Simulation summary

With DFT-r2SCAN, we obtain for Hf6P2N in C2/m a cell volume V of 306.0 Å³ and a number of atoms in the cell of 18.
With DFT-r2SCAN, we obtain for CuCNS in P63mc a unit-cell volume of 135.5 Å³ and a number of formula units Z of 2.
With r2SCAN+rVV10, we obtain for PdSe (palladium monoselenide) in R-3m a unit cell volume (hexagonal axes, Z = 6) of 232.0 Å³.
With r2SCAN+rVV10, we obtain for HfTiGe2Si2 in F222 a unit cell volume (24 atoms) of 378.3 Å³.
With r2SCAN+D3(BJ), we obtain for In3TeS2 in C2/m a cell volume V of 723.2 Å³ and a number of atoms in the cell of 24.
With r2SCAN+rVV10, we obtain for PbBiAuO2 in Cmcm a unit cell volume (20 atoms) of 381.0 Å³ and a volume per atom of 19.05 Å³.
Calculations on cobalt copper arsenide (CoCuAs) in P4/nmm with DFT-PBEsol yield a volume of the unit cell (Z = 2) of 76.50 Å³.
Calculations on LiBePS4 in P-42c with r2SCAN+rVV10 yield a unit cell volume (14 atoms) of 259.4 Å³.
With DFT (LDA), we obtain for Ca2MgNP in P4/mmm a volume of the unit cell (5 atoms) of 88.68 Å³ and a volume per atom of 17.74 Å³.
With DFT-r2SCAN, we obtain for LiYAg2P2 in P-3m1 a cell volume of 105.5 Å³ and a number of atoms in the cell of 6.
Calculations on HfZr2Pt4Ge2Si2 in Immm with SOGGA yield a volume of the conventional unit cell of 356.2 Å³, a number of formula units Z of 2 and a volume per atom of 16.19 Å³.
Calculations on SrPbCl6 in R-3 with DFT-r2SCAN yield a unit cell volume (hexagonal axes) of 747.4 Å³ and a number of atoms in the cell of 24.
With SevenNet-l3i5 (machine-learned potential), we obtain for AgAl in P-6m2 a unit cell volume (Z = 1) of 33.83 Å³ and a volume per atom of 16.91 Å³.
Calculations on Ni2Pt7 intermetallic in I4/mmm with DFT-r2SCAN yield a volume of the unit cell of 258.5 Å³ and a number of formula units Z of 2.
Calculations on Li8N2Te in I41md with DFT-HSE06 yield a cell volume V of 516.1 Å³ and a number of formula units Z of 4.
Calculations on rocksalt lanthanum monoarsenide with DFT-PBEsol yield a cell volume of 228.2 Å³, a number of formula units Z of 4 and a volume per atom of 28.52 Å³.
With DFT-PBEsol, we obtain for RuRh2Zn intermetallic in P4/mmm a unit cell volume of 53.32 Å³ and a number of atoms in the cell of 4.
With revTPSS, we obtain for yttrium niobium selenide (YNbSe4) in I41/a a volume of the conventional unit cell of 630.7 Å³, a number of formula units Z of 4 and a volume per atom of 26.28 Å³.
Calculations on WNbSiGe in Pmm2 with DFT-r2SCAN yield a conventional cell volume (8 atoms) of 127.1 Å³.
Calculations on SmY2Pd2 intermetallic in R-3 with DFT-r2SCAN yield a unit-cell volume (hexagonal axes, Z = 9) of 1117 Å³ and a volume per atom of 24.83 Å³.
With Vashishta (force field), we obtain for SiO2 (silicon dioxide) in C2 a unit cell volume (24 atoms) of 405.5 Å³ and a volume per atom of 16.90 Å³.
With rVV10, we obtain for dolomite CaMgC2O6 in R-3 a conventional cell volume (hexagonal axes) of 324.5 Å³, a number of formula units Z of 3 and a volume per atom of 10.82 Å³.
Calculations on Ni2TeS in R3m with r2SCAN+rVV10 yield a cell volume V (hexagonal axes, 36 atoms) of 580.7 Å³.
Calculations on thenardite-type silver(I) sulfate with rev-vdW-DF2 yield a cell volume V of 776.2 Å³ and a number of formula units Z of 8.
Calculations on fluorite-type platinum dialuminide in Fm-3m with PW91 yield a conventional cell volume of 210.7 Å³, a number of atoms in the cell of 12 and a volume per atom of 17.56 Å³.
With revPBE, we obtain for sodium indium telluride (NaInTe2) in I4/mcm a unit cell volume (Z = 4) of 542.1 Å³ and a volume per atom of 33.88 Å³.
Calculations on In2Se in P63/mmc with DFT-PBEsol yield a unit cell volume of 160.6 Å³ and a number of formula units Z of 2.
With r2SCAN+rVV10, we obtain for NbCoSi in Pnma a unit cell volume (Z = 4) of 157.2 Å³.
With HISS+SOC, we obtain for sodium tin hydride (NaSnH) in P21/m a unit-cell volume of 131.0 Å³ and a number of atoms in the cell of 6.
With DFT-HSE06, we obtain for rubidium silver thallium selenide (RbAg2TlSe2) in P-3m1 a unit-cell volume (6 atoms) of 171.0 Å³.
With DFT-PBEsol, we obtain for thallium gallium fluoride (TlGaF6) in R-3 a unit cell volume (hexagonal axes, Z = 3) of 327.8 Å³.
With PET-OMat-S (machine-learned potential), we obtain for CoGe (cobalt monogermanide) in Pm-3m a unit cell volume (2 atoms) of 25.07 Å³.